{"compound": "CsErCdTe3", "space_group": "Cmcm", "system": "Li on Cd's site, in the growth that favours it most", "method": "r²SCAN+rVV10 with HSE06 band edges", "ΔHf (EF = E_VBM + Eg/2) [eV]": -0.37}